First-principles data

compound  symmetry  functional  E_hull [meV per atom]  cohesion energy [eV/atom]  electronic density of states at the Fermi level N(EF) [per eV per atom]  unenhanced Sommerfeld coefficient γ [mJ/(mol K²)]  D_calc [g cm⁻³]
Ti₂MnFe₃  No. 166  r²SCAN  0.0  4.63  0.41  5.76  6.55
Zr₂TiAgC  No. 123  r²SCAN  97  5.72  0.53  6.20  6.72
LaRh6Ge4  P-6m2  r²SCAN  0.0  5.52  0.34  8.9  10.04
La₅Ru₃In₂  No. 199  r²SCAN  0.0  4.80  0.77  18.2  7.84